Simulation summary

Calculations on Na2Ag2TiS4 in I-42m, no. 121 with r2SCAN+rVV10 yield a m* of holes parallel to the (001) plane of 0.58 mₑ. With r2SCAN+rVV10, we obtain for Sr3SnS4 in I4/mmm a m* of holes parallel to the (001) plane of 0.12 mₑ and an effective mass of holes in the c direction of 7.5 mₑ. Calculations on C5H5ClN4 in Cmce, no. 64 with r2SCAN+rVV10 yield a m_h* (∥ a) of 0.99 mₑ, an effective mass of holes in the c direction of 17 mₑ and a hole effective mass along b of 18 mₑ. With r2SCAN+U, we obtain for Li5Ni3Mn2O10 in P-1, no. 2 a m_h* (10° from b) of 3.4 mₑ, a hole mass m_h at 6 degrees from [10−1] of 7.5 mₑ and a hole effective mass at 23 degrees from the direction perpendicular to the bc plane of 8.8 mₑ. Calculations on AsSeBr in P21/m with r2SCAN+rVV10 yield a hole effective mass along b of 0.83 mₑ, a hole mass m_h at 9 degrees from [101] of 1.1 mₑ and a hole mass m_h at 12 degrees from [10−1] of 2.9 mₑ. Calculations on KPbRhO4 in Imma, no. 74 with DFT-r2SCAN yield an effective mass of holes in the c direction of 1.4 mₑ, a hole effective mass along b of 2.3 mₑ and a m_h* (∥ a) of 5.1 mₑ. Calculations on MgCoO3 in Pnma, no. 62 with r2SCAN+U yield a m_h* (∥ a) of 1.8 mₑ, a hole effective mass along b of 3.3 mₑ and an effective mass of holes in the c direction of 3.4 mₑ. Measurements on PbTe (halite, Fm-3m) find a hole mass of 0.14 m_e (density-of-states). Calculations on lead(II) telluride (PbTe) in P63/mmc, no. 194 with r2SCAN+rVV10 yield a m* of holes parallel to the (001) plane of 0.53 mₑ and an effective mass of holes in the c direction of 0.22 mₑ. With r2SCAN+U, we obtain for BaFeBP2O9 in P-1, no. 2 a hole mass m_h at 17 degrees from [1−11] of 13 mₑ and a hole mass m_h at 24 degrees from [111] of 47 mₑ. Calculations on SrCaCd2F8 in I-4m2, no. 119 with DFT-r2SCAN yield a m* of holes parallel to the (001) plane of 3.3 mₑ and an effective mass of holes in the c direction of 6.8 mₑ. Calculations on BaLaCdNbO6 in P1 with DFT-r2SCAN yield a hole effective mass at 12 degrees from the direction perpendicular to the bc plane of 0.71 mₑ, a hole mass m_h at 12 degrees from [01−1] of 0.94 mₑ and a hole mass m_h at 4 degrees from [011] of 20 mₑ. With r2SCAN+U, we obtain for NiB2S4O16 in C2/c, no. 15 a m_h* (2° from c) of 16 mₑ. With r2SCAN+rVV10, we obtain for C18H20N2NiO4 in P-1, no. 2 a hole effective mass m_h* at 4° from [100] of 2.3 mₑ and a m_h* (4° from b*) of 39 mₑ. With r2SCAN+U, we obtain for NaCo(CO3)2 in R-3 a m* of holes parallel to the (001) plane of 4.0 mₑ and an effective mass of holes in the c direction of 25 mₑ. With r2SCAN+rVV10, we obtain for NbSe2Br2 in C2/m a hole effective mass m_h* at 33° from the (001) normal of 0.93 mₑ, a hole effective mass along b of 4.1 mₑ and a hole effective mass m_h* at 33° from [100] of 5.5 mₑ. With r2SCAN+U+rVV10, we obtain for Tl2GaTiBr6 in P-1, no. 2 a hole mass m_h at 7 degrees from [101] of 3.8 mₑ, a hole mass m_h at 9 degrees from [10−1] of 12 mₑ and a m_h* (2° from b*) of 29 mₑ. Calculations on Na2Ce2Cl7 in Imm2, no. 44 with r2SCAN+U yield a m_h* (∥ a) of 13 mₑ. Calculations on MnAlPaO5 in C2/c, no. 15 with r2SCAN+U yield a hole effective mass m_h* at 6° from [100] of 1.7 mₑ, a hole effective mass along b of 2.1 mₑ and a hole effective mass m_h* at 6° from the (001) normal of 4.2 mₑ. Calculations on MnFe(PO4)2 in Pmn21, no. 31 with r2SCAN+U yield a m_h* (∥ a) of 0.59 mₑ. With DFT-r2SCAN, we obtain for zinc chromate (ZnCrO4) in C2/m, no. 12 a hole mass m_h at 2 degrees from [10−1] of 3.2 mₑ, a hole effective mass along b of 3.6 mₑ and a hole mass m_h at 25 degrees from [101] of 8.3 mₑ. With r2SCAN+rVV10, we obtain for AcPuN2I in P21/m, no. 11 an effective mass of holes in the c direction of 3.4 mₑ and a hole effective mass along b of 34 mₑ. Calculations on Cs2Bi2NpS6 in C2/m, no. 12 with r2SCAN+rVV10 yield a hole effective mass m_h* at 9° from the (001) normal of 9.5 mₑ and a hole effective mass along b of 18 mₑ. With r2SCAN+rVV10, we obtain for K2YPuTe4 in P2/m, no. 10 a hole effective mass along b of 0.30 mₑ, a hole effective mass m_h* at 4° from [100] of 0.97 mₑ and a hole effective mass m_h* at 4° from the (001) normal of 3.9 mₑ. Calculations on Zn3BeS4 in I-42m, no. 121 with DFT-r2SCAN yield a m* of holes parallel to the (001) plane of 0.77 mₑ and an effective mass of holes in the c direction of 0.76 mₑ.